LDA predicts that zinc-blende SiGe [F-43m] has a conventional cell volume (8 atoms) of 166.0 Å³.
r2SCAN+rVV10 gives YAgTe$_2$ [C2/m] a conventional cell volume (Z = 4) of 485.8 Å³ and a volume per atom of 30.36 Å³.
r2SCAN+D3(BJ) predicts that C$_2$H$_6$Br$_5$SeTa [Cmc2$_1$] has a conventional cell volume (60 atoms) of 1189 Å³.
PBE+D3(BJ) gives AlB$_6$N$_6$Sb [Fmm2] a conventional cell volume of 637.4 Å³ and a number of atoms in the cell of 56.